According to r2SCAN, SrPd2O4 in I41/a has a unit cell volume of 371.3 Å³ and a number of atoms in the cell of 28.
At the PBE0 level, Pb4MgS4Se in R-3m shows a unit cell volume (hexagonal axes, 30 atoms) of 758.6 Å³.